{"formula": "Ca₂CoIrO₆ (010) surface", "sg": "#14", "case": "outermost layer O, subsurface O, pattern: 1 of 2 that end so", "xc": "r2SCAN+U", "perpendicular relaxation of the outermost oxygen atoms away from the slab's central plane [Å]": -0.11}
{"formula": "BaMgMnF7", "sg": "P21/c", "case": "(10-3) surface, ending in half a plane of BaMgMnF7 over BaMgMnF7 and BaMgMnF7", "xc": "r2SCAN+U", "perpendicular relaxation of the outermost barium atoms away from the slab's central plane [Å]": -0.21, "perpendicular relaxation of the outermost manganese atoms away from the slab's central plane [Å]": -0.48, "perpendicular relaxation of the outermost magnesium atoms away from the slab's central plane [Å]": -0.61}
{"formula": "BaAg₂In₅ (103) surface", "sg": "#71", "case": "outermost layer Ag, subsurface 2 In", "xc": "DFT-r2SCAN", "perpendicular relaxation of the outermost silver atoms away from the slab's central plane [Å]": -0.33}
{"formula": "monoclinic PdBi₂ (010) surface", "case": "outermost layer PdBi₂, subsurface PdBi₂", "xc": "DFT-r2SCAN", "perpendicular relaxation of the outermost palladium atoms away from the slab's central plane [Å]": -0.21}
{"formula": "Cs₃(HSeO₄)(SeO₄)", "sg": "#11", "case": "(101) facet, outermost layer 2 O (out of SeO₂), subsurface Cs, Se (out of SeO₂) and O", "xc": "DFT-r2SCAN", "perpendicular relaxation of the outermost oxygen atoms away from the slab's central plane [Å]": -0.06}
{"formula": "LaRhIn₅ (101) surface", "sg": "#123", "case": "outermost layer half a plane of La, subsurface In", "xc": "DFT-r2SCAN", "perpendicular relaxation of the outermost lanthanum atoms away from the slab's central plane [Å]": -0.13}
{"formula": "Eu₂BiS₄ (101) surface", "sg": "#62", "case": "outermost layer Bi, subsurface S and Eu", "xc": "DFT-r2SCAN", "perpendicular relaxation of the outermost bismuth atoms away from the slab's central plane [Å]": 0.78}
{"formula": "AuSn₃Se₂ (101) surface", "sg": "#139", "case": "outermost layer half a plane of Sn, subsurface Se, Sn and Au", "xc": "r2SCAN+rVV10", "perpendicular relaxation of the outermost tin atoms away from the slab's central plane [Å]": -0.36}
{"formula": "Pd₆Te (0001) surface", "sg": "#166", "case": "outermost layer half a plane of Te, subsurface Pd", "xc": "DFT-r2SCAN", "perpendicular relaxation of the outermost tellurium atoms away from the slab's central plane [Å]": -0.32}
{"formula": "Ba₄In₆O₁₃ (130) surface", "sg": "#45", "case": "outermost layer O, subsurface InO, O and Ba", "xc": "DFT-r2SCAN", "perpendicular relaxation of the outermost oxygen atoms away from the slab's central plane [Å]": 0.16}
{"formula": "ScFeGe", "sg": "P-62m", "case": "(10-10) surface, ending in Sc over Ge", "xc": "DFT-r2SCAN", "perpendicular relaxation of the outermost scandium atoms away from the slab's central plane [Å]": -0.15}
{"formula": "alpha-Sr₂GeN₂ (100) surface", "case": "outermost layer Ge, subsurface N", "xc": "DFT-r2SCAN", "perpendicular relaxation of the outermost germanium atoms away from the slab's central plane [Å]": -0.20}
{"formula": "Sc₂HfP₃ (101̄) surface", "sg": "#12", "case": "outermost layer Sc₂HfP₃, subsurface Sc₂HfP₃", "xc": "DFT-r2SCAN", "perpendicular relaxation of the outermost phosphorus atoms away from the slab's central plane [Å]": 0.10, "perpendicular relaxation of the outermost hafnium atoms away from the slab's central plane [Å]": -0.20, "perpendicular relaxation of the outermost scandium atoms away from the slab's central plane [Å]": -0.11}
{"formula": "Mg₄Ni (100) surface", "sg": "#87", "case": "outermost layer Mg, subsurface Mg", "xc": "DFT-r2SCAN", "perpendicular relaxation of the outermost magnesium atoms away from the slab's central plane [Å]": -0.03}
{"formula": "Sr₆Zn₂N (102̄) surface", "sg": "#14", "case": "outermost layer Sr, subsurface Sr and Zn", "xc": "DFT-r2SCAN", "perpendicular relaxation of the outermost strontium atoms away from the slab's central plane [Å]": -0.12}
{"formula": "NpAl₂ (100) surface", "sg": "#227", "case": "outermost layer half a plane of Al, subsurface Np", "xc": "DFT-r2SCAN", "perpendicular relaxation of the outermost aluminum atoms away from the slab's central plane [Å]": -0.12}
{"formula": "AgInSbS₄ (103) surface", "sg": "#74", "case": "outermost layer half a plane of Sb, subsurface 3 S", "xc": "DFT-r2SCAN", "perpendicular relaxation of the outermost antimony atoms away from the slab's central plane [Å]": -0.34}
{"formula": "Y₃SiTe₂ (010) surface", "sg": "#71", "case": "outermost layer Y₃SiTe₂, subsurface Y₃SiTe₂", "xc": "r2SCAN+rVV10", "perpendicular relaxation of the outermost tellurium atoms away from the slab's central plane [Å]": 0.22, "perpendicular relaxation of the outermost silicon atoms away from the slab's central plane [Å]": -0.08}
{"formula": "HoCo3Cu2", "sg": "P6/mmm", "case": "(10-11) surface, ending in half a plane of Co over Cu", "xc": "DFT-r2SCAN", "perpendicular relaxation of the outermost cobalt atoms away from the slab's central plane [Å]": -0.13}
{"formula": "NbTe₄ (110) surface", "sg": "#124", "case": "outermost layer Te, subsurface Te and Nb", "xc": "r2SCAN+rVV10", "perpendicular relaxation of the outermost tellurium atoms away from the slab's central plane [Å]": -0.10}
{"formula": "YSc₂Mg₆ (112̄0) surface", "sg": "#191", "case": "outermost layer 3 Mg, subsurface YSc₂", "xc": "DFT-r2SCAN", "perpendicular relaxation of the outermost magnesium atoms away from the slab's central plane [Å]": 0.01}
{"formula": "Ba₅Fe₄S₁₁ (100) surface", "sg": "#31", "case": "outermost layer S, subsurface Ba and BaS", "xc": "r2SCAN+rVV10", "perpendicular relaxation of the outermost sulfur atoms away from the slab's central plane [Å]": -0.16}
{"formula": "breithauptite (NiSb)", "sg": "P63/mmc", "case": "(10-10) surface, ending in Sb over 2 Ni", "xc": "DFT-r2SCAN", "perpendicular relaxation of the outermost antimony atoms away from the slab's central plane [Å]": -0.10}
{"formula": "SrHfSb₂ (0001) surface", "sg": "#166", "case": "outermost layer half a plane of Sr, subsurface Sb", "xc": "r2SCAN+rVV10", "perpendicular relaxation of the outermost strontium atoms away from the slab's central plane [Å]": -0.38}